First-principles data

formula; symmetry; method; result
KNaCd2Bi2; P4mm; HSE06 hybrid DFT; "cell volume V (6 atoms) 193.5 Å³; volume per atom 32.24 Å³"
C5H10N7NaO2; P-1; r2SCAN+rVV10; "volume of the unit cell (Z = 2) 453.5 Å³; volume per atom 9.070 Å³"
CdZn2F6; P4_2/mnm; r2SCAN meta-GGA; unit cell volume (Z = 2) 229.0 Å³
Cs2CaCdP2; P-4m2; DFT (PBEsol); cell volume V (Z = 1) 182.8 Å³
HfZr2S6; P-3m1; r2SCAN meta-GGA; "unit cell volume 175.2 Å³; number of formula units Z 1; volume per atom 19.46 Å³"
ScCo2Pb; Fm-3m; r2SCAN meta-GGA; "unit cell volume (16 atoms) 250.4 Å³; volume per atom 15.65 Å³"
MgTe; Fm-3m; r2SCAN meta-GGA; unit-cell volume (8 atoms) 210.0 Å³
θ-TaN; P-6m2; optB88-vdW; "cell volume 21.92 Å³; number of formula units Z 1"
GdGa3O6; R3; DFT-LDA; unit-cell volume (hexagonal axes, Z = 3) 313.4 Å³
Cd2HgZnS4; Pm; MACE-MPA-0 (machine-learned potential); "unit cell volume (8 atoms) 198.4 Å³; volume per atom 24.80 Å³"
MnNi4Pt; Amm2; r2SCAN meta-GGA; "unit cell volume 142.7 Å³; number of atoms in the cell 12; volume per atom 11.89 Å³"
Rb2GeSi3O9; P63/m; r2SCAN meta-GGA; volume of the unit cell (30 atoms) 393.6 Å³